Calculated properties

BaMgB2O5 (C2) (+1% biaxial strain in the (100) plane, other dimensions held) was studied in SevenNet-0+D3(BJ) (machine-learned potential), where its lowest q = 0 optical phonon frequency ν_opt (minus sign if imaginary) equals 97.63 cm-1.

Within PET-MAD-S 1.6 (machine-learned potential), orthorhombic Cs2HgFBr3 (Immm) is found to have a lowest q = 0 optical phonon frequency ν_opt (minus sign if imaginary) of -30.57 cm-1.

trigonal AlB2N3 (P3m1) was studied in DFT (PBEsol), where its lowest q = 0 optical phonon frequency ν_opt (minus sign if imaginary) equals 233.7 cm-1, its average κ_L at 300 K equals 117.8 W/m·K, its κ_lat ⊥ c at 300 K equals 134.1 W/m·K, its lattice thermal conductivity parallel to c (300 K) equals 85.25 W/m·K and its average κ_L at 300 K (isotopically pure) equals 126.1 W/m·K.

Within DFT (LDA), tetragonal CsLiO (cesium lithium oxide) (P4/nmm) is found to have a lowest q = 0 optical phonon frequency ν_opt (minus sign if imaginary) of 47.64 cm-1.

Within DFT (r2SCAN), cubic FeTaF6 (iron tantalum fluoride) (Fm-3m) (uniaxial strain ε = +2% along [001]) (remark: doubtful: the run may have ended in a false, metastable or unconverged electronic or spin state) is found to have a lowest q = 0 optical phonon frequency ν_opt (minus sign if imaginary) of -523.8 cm-1.

Ag3LiS2 (R-3m) was studied in DFT (LDA) (remark: doubtful: it relaxed to a cell whose proportions differ from the given one's by over 8%), where its lowest q = 0 optical phonon frequency ν_opt (minus sign if imaginary) equals -57.96 cm-1.

Within DFT (PBEsol), orthorhombic silicon disulfide (SiS2) (Pnnm) is found to have a lowest q = 0 optical phonon frequency ν_opt (minus sign if imaginary) of -73.46 cm-1.

rhombohedral Mg2HgZn2Te5 (magnesium mercury zinc telluride) (R3m) was studied in hybrid DFT (HSE06), where its lowest q = 0 optical phonon frequency ν_opt (minus sign if imaginary) equals 19.66 cm-1.

Within DFT (r2SCAN), famatinite Cu3SbS4 (I-42m) (+1.6% biaxial strain in the (100) plane) is found to have a lowest q = 0 optical phonon frequency ν_opt (minus sign if imaginary) of 73.75 cm-1.

rhombohedral Rb3CrO3F3 (R3) (lattice fixed to that of Rb3MoO3F3) was studied in DFT (PBEsol), where its lowest q = 0 optical phonon frequency ν_opt (minus sign if imaginary) equals 61.44 cm-1.

Within MACE-MPA-0 (machine-learned potential), tetragonal CuHg2AlS4 (copper mercury aluminum sulfide) (I-42m) is found to have a lowest q = 0 optical phonon frequency ν_opt (minus sign if imaginary) of 41.46 cm-1.

Within hybrid DFT (HSE06), tetragonal intermetallic Ti2Co (I4/mcm) is found to have a lowest q = 0 optical phonon frequency ν_opt (minus sign if imaginary) of 146.4 cm-1.

orthorhombic intermetallic PtAg2Cu (Cmmm) was studied in DFT (PBEsol), where its lowest q = 0 optical phonon frequency ν_opt (minus sign if imaginary) equals 57.06 cm-1, its dimensionless electron–phonon coupling λ_el-ph equals 0.135 and its electronic MFP λ_e (T = 300 K) equals 31.14 nm.

cubic intermetallic Sc2NiZn (Fm-3m) was studied in PET-OMat-S (machine-learned potential), where its lowest q = 0 optical phonon frequency ν_opt (minus sign if imaginary) equals 66.43 cm-1.

Within DFT (r2SCAN), zincblende beryllium sulfide (F-43m) (-1.5% (111) biaxial strain) is found to have a lowest q = 0 optical phonon frequency ν_opt (minus sign if imaginary) of 564.0 cm-1, an average κ_L at 300 K of 171.0 W/m·K, a κ_lat ⊥ c at 300 K of 172.3 W/m·K, a lattice thermal conductivity parallel to c (300 K) of 168.4 W/m·K and an average κ_L at 300 K (isotopically pure) of 187.7 W/m·K.

Within hybrid DFT (HSE06), trigonal ordered MgS0.5Te0.5 (P3m1) is found to have a lowest q = 0 optical phonon frequency ν_opt (minus sign if imaginary) of 66.41 cm-1.